## MgCdSnS3 (space group P3m1, no. 156)
EV93 results
ε_∞ (isotropic average): 9.247
directionally averaged long-wavelength refractive index: 3.041

## Be4S3O (space group P-43m, no. 215)
r2SCAN results
ε_∞ (isotropic average): 4.793
directionally averaged long-wavelength refractive index: 2.189
optical anisotropy Δn (n_e − n_o): 0.000

## K2LiScI6 (space group I4/m, no. 87)
r2SCAN results
ε_∞ (isotropic average): 3.863
directionally averaged long-wavelength refractive index: 1.965
optical anisotropy Δn (n_e − n_o): -0.027

## Na2TlPO4 (space group I-42m, no. 121)
HLE16 results
ε_∞ (isotropic average): 2.586
directionally averaged long-wavelength refractive index: 1.608
optical anisotropy Δn (n_e − n_o): -0.009